When hexagonal CoMn₃Ti₂ (P6₃/mmc, No. 194) is calculated with DFT-r2SCAN, the magnetic moment is 7.59 μB per formula unit.
When monoclinic As₂Ni₂O₈V (P2₁/c, No. 14) is calculated with DFT-r2SCAN, the magnetic moment is 0.00 μB per formula unit.
We ran r2SCAN+U on Ba2CeUO6 (C2/m) and found that its magnetic moment is 0.00 μB per formula unit.
We ran r2SCAN+rVV10 on monoclinic Ca₂HfO₄ (P2₁/c, No. 14) and found that its magnetic moment is 0.00 μB per formula unit.
When orthorhombic AsMoO₆Rb (Ima2, No. 46) is calculated with DFT-r2SCAN, the magnetic moment is 0.00 μB per formula unit.
We ran DFT-r2SCAN on orthorhombic Co₃Ga₄ (Cmmm, No. 65) and found that its magnetic moment is 0.16 μB per formula unit.
When monoclinic BiBr₂SeTl (P2₁/m, No. 11) is calculated with rev-vdW-DF2, the magnetic moment is 0.00 μB per formula unit.
We ran r2SCAN+D3(BJ) on monoclinic Hf₂Se₄Te₂V (Cm, No. 8) (remark: another spin order may be lower) and found that its magnetic moment is 1.50 μB per formula unit.
We ran DFT-r2SCAN on trigonal sodium hexachlorostannate (P312, No. 149) and found that its magnetic moment is 0.00 μB per formula unit.
When monoclinic sodium antimony disulfide (Cc, No. 9) is calculated with rev-vdW-DF2, the magnetic moment is 0.00 μB per formula unit.
We ran DFT-r2SCAN on trigonal CCdTa₂ (P3̄m1, No. 164) and found that its magnetic moment is 0.00 μB per formula unit.
We ran r2SCANh on cubic Mn₂Se₄Zn (Fd3̄m, No. 227) and found that its magnetic moment is 8.00 μB per formula unit.
We ran DFT-r2SCAN on tetragonal CuLaSiTa (I4₁/amd, No. 141) and found that its magnetic moment is 0.00 μB per formula unit.
We ran r2SCAN+rVV10 on ottemannite tin sesquisulfide (Pnma, No. 62) and found that its magnetic moment is 0.00 μB per formula unit.
When RbZnAuSe2 (Cmme) is calculated with HSEsol, the magnetic moment is 0.00 μB per formula unit.
We ran DFT-r2SCAN on monoclinic K₃NpO₄ (P2/c, No. 13) and found that its magnetic moment is 2.0 μB per formula unit.
We ran r2SCAN+rVV10 on CsCuHfTe3 (Cmcm) and found that its magnetic moment is 0.00 μB per formula unit.
When RbCoSe2 (C2/c) is calculated with DFT-PBEsol, the magnetic moment is 0.00 μB per formula unit.
We ran DFT-HSE06 on rhombohedral trirubidium heptaphosphide (R3c, No. 161) and found that its magnetic moment is 0.00 μB per formula unit.
When rhombohedral MgO₃Pt (R3c, No. 161) is calculated with DFT-r2SCAN, the magnetic moment is 0.00 μB per formula unit.
We ran DFT-r2SCAN on tetragonal Ag₃LiPd₂ (P4/mmm, No. 123) and found that its magnetic moment is 0.00 μB per formula unit.
We ran DFT-r2SCAN on rhombohedral B₄CrMo (R3m, No. 160) and found that its magnetic moment is 0.00 μB per formula unit.
We ran DFT-PBE on K2WO4 (C2/m) and found that its magnetic moment is 0.00 μB per formula unit.
When triclinic RbSbSe₂ (P1̄, No. 2) is calculated with r2SCAN+rVV10, the magnetic moment is 0.00 μB per formula unit.